Calculated properties

Calculations on Fe4 Hf1 Ta1 (F-43m) with r2SCAN yield a mean net atomic charge of Hf from Bader analysis of 1.43 e, a mean net atomic charge of Ta from Bader analysis of 0.69 e and a mean net atomic charge of Fe from Bader analysis of -0.53 e. With r2SCAN, we obtain for Ag2 Cu2 Eu1 Ge4 Na1 (C222) a net magnetic moment μ of 0.68 μB per atom. With r²SCAN+rVV10 with HSE06 band edges, we obtain for Zn2SnO4 (100) (Imma) [spinel (110)] on top of HfO2 (110) (Fm-3m), fit 2 a VBO (Zn2SnO4 − HfO2) of 0.425 eV and a CBO (Zn2SnO4 − HfO2) of -2.19 eV. Calculations on CaLa2YFe (P4/mmm) with r2SCAN yield a number of 3d electrons per iron atom in filled states of 7.0 and an occupied Fe 3d band centre relative to EF of -1.69 eV.